Simulation summary

| Compound | Symmetry | System | Theory | Result |
|---|---|---|---|---|
| beta-PbO2 | P42/mnm | +0.5% biaxial strain in the (110) plane | MACE-MPA-0 (machine-learned potential) | energy relative to the unstrained cell 0.668 meV/atom; mean in-plane stress, positive in tension 1.422 GPa |
| TiSn3S4Se4 | Pm | +1.5% uniaxial strain along [010] | r²SCAN+rVV10 | energy relative to the unstrained cell 1.503 meV/atom; uniaxial stress, positive in tension 1.496 GPa |
| LaCN₂Cl | P2₁/m | (001) in-plane biaxial strain of -3.6% | MACE-MPA-0 (machine-learned potential) | energy relative to the unstrained cell 31.16 meV/atom; mean in-plane stress, positive in tension -8.745 GPa |
| CaPtAs2O8 | C2/m | -1% biaxial strain in the (001) plane | r2SCAN | energy relative to the unstrained cell 1.031 meV/atom; mean in-plane stress, positive in tension -1.284 GPa |